First-principles data

At the r2SCAN+rVV10 level, MoWSe₂S₂ in P-6m2 shows a conventional cell volume of 115.9 Å³ and a number of atoms in the cell of 6.

According to DFT (PBEsol), Al₅As₄Sb in R3m has a volume of the conventional unit cell (hexagonal axes) of 743.0 Å³, a number of atoms in the cell of 30 and a volume per atom of 24.77 Å³.